* C7H4FeN3O2S2 [P-1]: r2SCAN+rVV10 shifted to the HSE06 gap refractive index at long wavelengths 2.07, electronic permittivity 4.28, refractive index at 589 nm 2.19, birefringence at long wavelengths 0.597, birefringence at 589 nm 0.683, Abbe number 11